Within r2SCAN+rVV10 with HSE06 band edges, F on S's site in Ag2SnTeS2 (Imm2) (in the growth that favours it most) (remark: further charges may be stable) is found to have a formation energy for EF in the middle of the band gap of 1.06 eV. Within r2SCAN with HSE06 band edges, a platinum monovacancy in Pt₃Ta₂Se₈ (Pbam, no. 55) (2a site at x = 0, y = 0, z = 0, growth conditions giving the lowest defect formation energy) (remark: further charges may be stable) is found to have a formation energy for EF in the middle of the band gap of 1.15 eV. N on Te's site in CuAlTe2 (I-42d) (in the growth that favours it most) was studied in r2SCAN+rVV10 with HSE06 band edges, where its formation energy for EF in the middle of the band gap equals 2.17 eV. The tungsten self-interstitial in wurtzite-derived WZn₃N₄ (at the chemical potentials of the host's decomposition phases) was studied in r2SCAN with HSE06 band edges, where its formation energy for EF in the middle of the band gap equals 6.64 eV. Se on Ge's site in Sr2GeSe4 (Ama2) (in the growth that favours it most) was studied in r2SCAN+rVV10 with HSE06 band edges, where its formation energy for EF in the middle of the band gap equals 1.87 eV. Hydrogen in an interstitial position in CaAl2Si2-type Cd₂BaAs₂ (defect formation energy minimized over growth conditions) was studied in r2SCAN+rVV10 with HSE06 band edges, where its formation energy for EF in the middle of the band gap equals 1.58 eV. Pb on Bi's site in Sr2Bi2O5 (P21/m) (site 2e at 0.62 0.25 0.04, in the growth that favours it most) was studied in r2SCAN with HSE06 band edges (remark: further charges may be stable), where its formation energy for EF in the middle of the band gap equals 0.48 eV. A silver monovacancy in Bi₃Ag₂₅O₁₈ (P3̄, no. 147) (Wyckoff position 1a at (0, 0, 0), chemical potentials set by the host's decomposition phases) was studied in r2SCAN with HSE06 band edges (remark: further charges may be stable), where its formation energy for EF in the middle of the band gap equals 0.69 eV. Within r2SCAN with HSE06 band edges, the zirconium self-interstitial in SrZr₄P₆O₂₄ (R3̄, no. 148) (defect formation energy minimized over growth conditions) (remark: further charges may be stable) is found to have a formation energy for EF in the middle of the band gap of 2.93 eV. Within r2SCAN+rVV10 with HSE06 band edges, interstitial Li in Te (R-3) (in the growth that favours it most) is found to have a formation energy for EF in the middle of the band gap of 0.04 eV. Fluorine on the oxygen site in GeTe₂O₆ (P2₁/c, no. 14) (4e (0.27, 0.71, 0.59), under optimal growth conditions for forming this defect) was studied in r2SCAN with HSE06 band edges, where its formation energy for EF in the middle of the band gap equals 0.71 eV. Within r2SCAN+rVV10 with HSE06 band edges, a cadmium-on-silver antisite in CdCuAgGeSe₄ (I4̄, no. 82) (defect formation energy minimized over growth conditions) is found to have a formation energy for EF in the middle of the band gap of 0.07 eV. Within r2SCAN with HSE06 band edges, niobium on the silicon site in MgSiAsP (Cc, no. 9) (defect formation energy minimized over growth conditions) is found to have a formation energy for EF in the middle of the band gap of 2.45 eV. Within r2SCAN with HSE06 band edges, fluorine on the sulfur site in sulvanite-type copper tantalum sulfide (defect formation energy minimized over growth conditions) is found to have a formation energy for EF in the middle of the band gap of 1.98 eV. Within r2SCAN+rVV10 with HSE06 band edges, a phosphorus monovacancy in ZnSr₂P₂ (Cmc2₁, no. 36) (4a site at x = 0, y = 0.44, z = 0.8, growth conditions giving the lowest defect formation energy) (remark: further charges may be stable) is found to have a formation energy for EF in the middle of the band gap of 1.21 eV. Manganese on the beryllium site in Be₂PN₃ (Cmc2₁, no. 36) (defect formation energy minimized over growth conditions) was studied in r2SCAN with HSE06 band edges, where its formation energy for EF in the middle of the band gap equals 2.01 eV.